{"compound": "HfZrO4", "space_group": "Pc", "system": "La on Zr's site next to W on Hf's site, an ordered alloy", "method": "hybrid DFT (HSE06)", "remark": "some electrons of La_Zr–W_Hf(-4) may be the host's own", "E(−3/−4) - E_VBM [eV]": 5.16, "E_CBM - E(−3/−4) [eV]": 0.42}
{"compound": "AgMgGaSe3", "space_group": "Cm, #8", "system": "Ag-site Tb", "method": "hybrid DFT (HSE06)", "remark": "further charges may be stable; 4f levels left out", "E(+2/0) - E_VBM [eV]": 1.16, "E_CBM - E(+2/0) [eV]": 0.14}
{"compound": "monoclinic Y2ZnO4", "space_group": "C2/m, No. 12", "system": "Li_Zn", "method": "hybrid DFT (HSE06)", "E(+1/−1) - E_VBM [eV]": 0.77, "E_CBM - E(+1/−1) [eV]": 3.86}
{"compound": "trigonal Bi2Ge2S5", "space_group": "P-3m1, No. 164", "system": "Va_Bi", "method": "r²SCAN+rVV10 with HSE06 band edges", "remark": "further charges may be stable; By its imaginary polar vibration the perfect crystal would distort at 0 K, and these numbers are for the undistorted form", "E(+1/−3) - E_VBM [eV]": 0.02, "E_CBM - E(+1/−3) [eV]": 0.96}
{"compound": "tetragonal Cu2GaBS4", "space_group": "I-4, No. 82", "system": "F_S", "method": "hybrid DFT (HSE06)", "remark": "further charges may be stable", "E(+1/−1) - E_VBM [eV]": 1.36, "E_CBM - E(+1/−1) [eV]": 1.72}
{"compound": "tetragonal Cu2MgSiS4", "space_group": "I-42m, No. 121", "system": "H_i", "method": "hybrid DFT (HSE06)", "E(+1/−1) - E_VBM [eV]": 1.27, "E_CBM - E(+1/−1) [eV]": 1.71}
{"compound": "SrSiO3", "space_group": "P-1", "system": "interstitial H", "method": "hybrid DFT (HSE06)", "E(+1/−1) - E_VBM [eV]": 4.26, "E_CBM - E(+1/−1) [eV]": 1.93}
{"compound": "monoclinic ordered MgSnAs1.5P0.5", "space_group": "C2, No. 5", "system": "Li_Mg", "method": "DD-RSH-CAM", "E(0/−1) - E_VBM [eV]": 0.04, "E_CBM - E(0/−1) [eV]": 1.60}
{"compound": "orthorhombic Cd2ZnTe2Se", "space_group": "Cmc2_1, No. 36", "system": "Sm_Cd", "method": "r²SCAN+rVV10 with HSE06 band edges", "remark": "4f levels left out", "E(+1/0) - E_VBM [eV]": 1.73, "E_CBM - E(+1/0) [eV]": 0.02}
{"compound": "amorphous TaO (atomic ratio Ta:O = 28.6:71.4)", "system": "Se_O, mean value for the sites sampled", "method": "hybrid DFT (HSE06)", "remark": "this method failed its lab check; a learned potential made the glass", "E(+2/+1) - E_VBM [eV]": 3.17, "E_CBM - E(+2/+1) [eV]": 1.72, "E(+1/0) - E_VBM [eV]": 2.29, "E_CBM - E(+1/0) [eV]": 2.60, "E(0/−1) - E_VBM [eV]": 4.59, "E_CBM - E(0/−1) [eV]": 0.30}
{"compound": "hexagonal gallium(III) sulfide", "system": "O_S, Wyckoff position 6a (0.01, 0.67, 0.71)", "method": "r²SCAN with HSE06 band edges", "E(+1/0) - E_VBM [eV]": 0.19, "E_CBM - E(+1/0) [eV]": 2.74}
{"compound": "kesterite-type Ag2ZnGeS4", "system": "vanadium substitutional on Zn", "method": "r²SCAN with HSE06 band edges", "E(+2/+1) - E_VBM [eV]": 0.12, "E_CBM - E(+2/+1) [eV]": 2.04, "E(+1/0) - E_VBM [eV]": 1.49, "E_CBM - E(+1/0) [eV]": 0.66}